Task: estimate the r2SCAN+rVV10 result for rhombohedral BiCaSrI (space group R-3m).
Answer: n-type DOS effective mass 2.0 m0, effective density of states for electrons at room temperature 7.2e+19 cm⁻³, energy offset of the second conduction band from the first 0.47 eV, hole effective mass 3.6 m0, hole DOS effective mass 5.0 m0 and effective valence band density of states (300 K) 2.8e+20 cm⁻³

Q: What does HSE06 with spin–orbit coupling give for mobile holes (h⁺) in trigonal MoW3Se4S4 (space group P3m1)?
A: The Seebeck coefficient α for a doping density of 1e+18/cm³ at 900 K is 468 uV/K, the Seebeck coefficient α for a doping density of 1e+19/cm³ at 900 K is 348 uV/K, the Seebeck coefficient α for a doping density of 1e+20/cm³ at 900 K is 177 uV/K and the Seebeck coefficient α for a doping density of 1e+21/cm³ at 900 K is 89 uV/K.

Task: estimate the r2SCAN+rVV10 with HSE06 band edges result for MoSSe/MoSeTe bilayer.
Answer: conduction-band offset (top layer minus the bottom layer) -0.200 eV

Q: What does HSE06 with r2SCAN's spin-orbit shift give for WTeSe/PtSTe bilayer?
A: The calculated Eg(bottom layer) is 1.23 eV and the calculated Eg(top layer) is 1.49 eV.

Task: estimate the DFT (r2SCAN) result for orthorhombic In2Ir(010) (space group Fddd) (In-terminated, with Ir2In2 beneath).
Answer: surface energy γ 1.0 J m⁻²

Q: What does HSEsol give for cubic caesium potassium antimonide?
A: The calculated direct gap Eg,dir is 1.494 eV.
As measured, it has a band gap of 1.0 eV (cubic, AlCu2Mn type, p-type).

Q: What does DFT (r2SCAN) give for the 2p core orbital of gallium in orthorhombic ordered In0.5Ga0.5N (space group Pmc2_1) (reference: gallium, in space group 64)?
A: The core-level binding energy referenced to the VBM is 1115.62 eV, the core-level shift (CLS) is -0.78 eV, the initial-state contribution to the binding energy shift is -2.12 eV and the screening contribution to the core-level shift is 1.35 eV.

Q: What does DFT (r2SCAN) give for tetragonal K4H3F (space group I4/mmm)?
A: The volume is 21 Å3/atom.